Calculated properties

At the DFT-r2SCAN level, NiV$_{3}$O$_{6}$ (space group R3) shows a largest atomic moment of 1.51 μB, a magnetisation of 0.36 T, a size of the spin polarisation at Fermi level of 100 % and a lead of parallel spins over the best other order of -53 meV per magnetic atom.
At the r²SCAN+rVV10 level, C$_{2}$H$_{7}$N$_{11}$ (space group P-1) shows a hole mass (at 3° from [1−10]) of 49 m_e.
According to DFT-r2SCAN, Li2Zr2CoIrSn2 (space group P-4m2) has a nearest neighbours (Co–Sn) of 2.72 Å, a nearest neighbours (Li–Sn) of 2.72 Å, a nearest neighbours (Li–Zr) of 2.73 Å and a nearest neighbours (Zr–Ir) of 2.78 Å.
At the DFT-r2SCAN level, Ti$_{6}$Sn$_{2}$Si (space group P-62m) shows an absorption of a small sphere in water (400 to 700 nm) of 15 μm²/μm³ and an absorption of a small sphere in water (700 to 1350 nm) of 4.7 μm²/μm³.
At the r²SCAN+rVV10 level, the hafnium disulfide (0001)/cuprous oxide (111) interface shows a work of separation of 0.66 J/m², a shortest distance across of 2.25 Å and an interface dipole of 0.59 eV.
At the r²SCAN+rVV10 level, the hexagonal molybdenum disulfide (0001)/orthorhombic barium titanate (100) interface shows a work of separation of 0.53 J/m², a shortest distance across of 2.81 Å and an interface dipole of -0.27 eV.
According to DFT-r2SCAN, CuAl3P2Se2 (space group P-4m2) has a mean linear thermal expansion (1000 K) of 7.0 ppm/K and a mean linear thermal expansion (1300 K) of 7.1 ppm/K.
At the DFT-r2SCAN level, a (10-2)-oriented ordered GeSe$_{0.5}$S$_{0.5}$ surface (space group P2$_{1}$/m) shows a surface energy of 0.13 J/m².
At the DFT-r2SCAN level, TaTiSi (space group I4/mmm) shows a lowest optical phonon at the zone centre (negative if imaginary) of 99.63 cm⁻¹.
At the r²SCAN+rVV10 level, PbBi$_{6}$Te$_{10}$ (space group R-3m) (T = 300 K) shows a frequency below which heat is carried in 100 nm grains (50%) of 32 cm-1 and a frequency below which heat is carried in 100 nm grains (90%) of 89 cm-1.
According to DFT-r2SCAN, CrMn (space group Pm-3m) has a states at the Fermi level of 0.67 per eV per atom.
At the r²SCAN+rVV10 level, amorphous C36Si29H26N9 at 1.934 g/cm³ (remark: a learned potential made the glass) shows a harmonic heat capacity (500 K) of 1.22 J/(g K) and a harmonic heat capacity (600 K) of 1.32 J/(g K).